First-principles data

tetragonal Ba3TiS5 [I4/mcm, tetragonal]; r2SCAN+rVV10; vib. entropy (50 K): 46.8 J/(mol K); vib. entropy (100 K): 127.8 J/(mol K); vib. entropy (200 K): 247.5 J/(mol K); vib. entropy (298 K): 327.6 J/(mol K); vib. entropy (600 K): 477.0 J/(mol K); vib. entropy (1000 K): 590.4 J/(mol K)
Rb2NaAlAs2 [Ibam]; r2SCAN+rVV10; vib. entropy (50 K): 36.6 J/(mol K); vib. entropy (100 K): 94.8 J/(mol K); vib. entropy (200 K): 178.8 J/(mol K); vib. entropy (298 K): 234.6 J/(mol K); vib. entropy (600 K): 336.0 J/(mol K); vib. entropy (1000 K): 412.2 J/(mol K)
melilite-type Sm2Be2GeO7; r2SCAN; vib. entropy (50 K): 11 J/(mol K); vib. entropy (100 K): 44 J/(mol K); vib. entropy (200 K): 124 J/(mol K); vib. entropy (298 K): 197 J/(mol K); vib. entropy (600 K): 365 J/(mol K); vib. entropy (1000 K): 506 J/(mol K)
B2 W0.5Mo0.5 (WMo); r2SCAN; vib. entropy (50 K): 3.4 J/(mol K); vib. entropy (100 K): 16.6 J/(mol K); vib. entropy (200 K): 42.2 J/(mol K); vib. entropy (298 K): 60.2 J/(mol K); vib. entropy (600 K): 93.8 J/(mol K); vib. entropy (1000 K): 119.0 J/(mol K)
rhombohedral Zn2MnAl3S8 [R-3m, rhombohedral]; r2SCAN; vib. entropy (50 K): 20 J/(mol K); vib. entropy (100 K): 85 J/(mol K); vib. entropy (200 K): 232 J/(mol K); vib. entropy (298 K): 347 J/(mol K); vib. entropy (600 K): 574 J/(mol K); vib. entropy (1000 K): 749 J/(mol K)
orthorhombic CsDyZnTe3 [Cmcm, orthorhombic]; r2SCAN+rVV10; vib. entropy (50 K): 59.4 J/(mol K); vib. entropy (100 K): 133.8 J/(mol K); vib. entropy (200 K): 227.4 J/(mol K); vib. entropy (298 K): 285.6 J/(mol K); vib. entropy (600 K): 388.8 J/(mol K); vib. entropy (1000 K): 465.0 J/(mol K)
Ba8Zr3Sb4O24 [I4/mmm]; r2SCAN; vib. entropy (50 K): 70 J/(mol K); vib. entropy (100 K): 257 J/(mol K); vib. entropy (200 K): 624 J/(mol K); vib. entropy (298 K): 913 J/(mol K); vib. entropy (600 K): 1517 J/(mol K); vib. entropy (1000 K): 1997 J/(mol K)
tetragonal LaRhP [I41md, tetragonal]; r2SCAN; vib. entropy (50 K): 13.5 J/(mol K); vib. entropy (100 K): 40.5 J/(mol K); vib. entropy (200 K): 81.6 J/(mol K); vib. entropy (298 K): 108.9 J/(mol K); vib. entropy (600 K): 159.3 J/(mol K); vib. entropy (1000 K): 197.4 J/(mol K)
trigonal LiNbO3; r2SCAN; vib. entropy (50 K): 3.0 J/(mol K); vib. entropy (100 K): 16.0 J/(mol K); vib. entropy (200 K): 52.5 J/(mol K); vib. entropy (298 K): 86.5 J/(mol K); vib. entropy (600 K): 160.5 J/(mol K); vib. entropy (1000 K): 221.0 J/(mol K) [experiment: standard entropy 85.4 J/(mol K) (hexagonal, 298 K)]
monoclinic Cu2CdSiSe2S2 [C2, monoclinic]; r2SCAN; vib. entropy (50 K): 38.4 J/(mol K); vib. entropy (100 K): 100.0 J/(mol K); vib. entropy (200 K): 198.4 J/(mol K); vib. entropy (298 K): 268.0 J/(mol K); vib. entropy (600 K): 400.0 J/(mol K); vib. entropy (1000 K): 500.8 J/(mol K)
tetragonal GaZrMoO6 [P42nm, tetragonal]; r2SCAN+U; vib. entropy (50 K): 8.1 J/(mol K); vib. entropy (100 K): 35.1 J/(mol K); vib. entropy (200 K): 102.6 J/(mol K); vib. entropy (298 K): 162.9 J/(mol K); vib. entropy (600 K): 297.0 J/(mol K); vib. entropy (1000 K): 405.9 J/(mol K)
NaBa3BiO6 [R-3c]; r2SCAN; vib. entropy (50 K): 31 J/(mol K); vib. entropy (100 K): 98 J/(mol K); vib. entropy (200 K): 218 J/(mol K); vib. entropy (298 K): 308 J/(mol K); vib. entropy (600 K): 486 J/(mol K); vib. entropy (1000 K): 623 J/(mol K)
monoclinic CuZn(OH)3Cl [P21/m, monoclinic]; r2SCAN+rVV10; vib. entropy (50 K): 14.4 J/(mol K); vib. entropy (100 K): 45.9 J/(mol K); vib. entropy (200 K): 107.1 J/(mol K); vib. entropy (298 K): 159.3 J/(mol K); vib. entropy (600 K): 273.6 J/(mol K); vib. entropy (1000 K): 369.9 J/(mol K)
orthorhombic Ca2Cu2Ga [Immm, orthorhombic]; r2SCAN; vib. entropy (50 K): 19.5 J/(mol K); vib. entropy (100 K): 67.0 J/(mol K); vib. entropy (200 K): 139.0 J/(mol K); vib. entropy (298 K): 186.0 J/(mol K); vib. entropy (600 K): 271.5 J/(mol K); vib. entropy (1000 K): 334.5 J/(mol K)
monoclinic SrAgO2 [C2/m, monoclinic]; r2SCAN; vib. entropy (50 K): 12.4 J/(mol K); vib. entropy (100 K): 36.0 J/(mol K); vib. entropy (200 K): 78.0 J/(mol K); vib. entropy (298 K): 110.4 J/(mol K); vib. entropy (600 K): 174.4 J/(mol K); vib. entropy (1000 K): 224.4 J/(mol K)
half-Heusler ZrIrAs; r2SCAN; vib. entropy (50 K): 8.1 J/(mol K); vib. entropy (100 K): 30.6 J/(mol K); vib. entropy (200 K): 70.5 J/(mol K); vib. entropy (298 K): 97.8 J/(mol K); vib. entropy (600 K): 148.5 J/(mol K); vib. entropy (1000 K): 186.3 J/(mol K)